Calculated properties

DFT-r2SCAN predicts that Sc6CO2N2 (#12) has an average Bader volume per Sc atom of 10.4 Å³, an average Bader volume per C atom of 16.4 Å³, an average Bader volume per O atom of 13.1 Å³ and an average Bader volume per N atom of 14.3 Å³.

DFT-r2SCAN gives Rb2Th(AsO4)2 (#14) an average Bader volume per Rb atom of 24.3 Å³, an average Bader volume per Th atom of 17.5 Å³, an average Bader volume per As atom of 7.8 Å³ and an average Bader volume per O atom of 15.9 Å³.

r²SCAN+rVV10 predicts that Tl4Sn5Sb8Se24 (#12) has an average Bader volume per Tl atom of 29.1 Å³, an average Bader volume per Sn atom of 17.2 Å³, an average Bader volume per Sb atom of 23.5 Å³ and an average Bader volume per Se atom of 30.7 Å³.

DFT-r2SCAN predicts that YNiRhGe2 (#119) has an average Bader volume per Y atom of 15.3 Å³, an average Bader volume per Ni atom of 13.8 Å³, an average Bader volume per Rh atom of 19.0 Å³ and an average Bader volume per Ge atom of 17.8 Å³.

DFT-r2SCAN gives Ba2Au5Ga2 (#123) an average Bader volume per Ba atom of 24.8 Å³, an average Bader volume per Au atom of 27.2 Å³ and an average Bader volume per Ga atom of 17.4 Å³.

DFT-r2SCAN gives MgCd2F6 (#136) an average Bader volume per Mg atom of 4.6 Å³, an average Bader volume per Cd atom of 14.4 Å³ and an average Bader volume per F atom of 14.9 Å³.

DFT-r2SCAN predicts that YScNi2 (#38) has an average Bader volume per Y atom of 16.1 Å³, an average Bader volume per Sc atom of 12.4 Å³ and an average Bader volume per Ni atom of 22.2 Å³.

r²SCAN+rVV10 gives Ra2I3Br (#12) an average Bader volume per Ra atom of 33.4 Å³, an average Bader volume per I atom of 52.5 Å³ and an average Bader volume per Br atom of 43.3 Å³.

r²SCAN+rVV10 gives Ag2HgSnSe2S2 (#5) an average Bader volume per Ag atom of 22.6 Å³, an average Bader volume per Hg atom of 25.9 Å³, an average Bader volume per Sn atom of 20.2 Å³, an average Bader volume per Se atom of 30.7 Å³ and an average Bader volume per S atom of 26.6 Å³.

DFT-r2SCAN gives Sr3CuGa2 (#62) an average Bader volume per Sr atom of 23.9 Å³, an average Bader volume per Cu atom of 25.6 Å³ and an average Bader volume per Ga atom of 42.9 Å³.

DFT-r2SCAN gives Ti3PdC2 (P63/mmc) an average Bader volume per Ti atom of 8.7 Å³, an average Bader volume per Pd atom of 21.4 Å³ and an average Bader volume per C atom of 12.7 Å³.

r²SCAN+U predicts that Co3Cr3Te2O16 (#8) has an average Bader volume per Co atom of 7.3 Å³, an average Bader volume per Cr atom of 7.2 Å³, an average Bader volume per Te atom of 8.9 Å³ and an average Bader volume per O atom of 12.3 Å³.